Calculated properties

- Mo3Pt2N [P4132]: r²SCAN mean Bader atomic volume of molybdenum 12.5 Å³, mean Bader atomic volume of platinum 17.0 Å³, mean Bader atomic volume of nitrogen 8.8 Å³
- CoPt₂(001) surface [Cmcm, orthorhombic], 9.5 Å thick: PBEsol surface formation energy 2.49 J m⁻²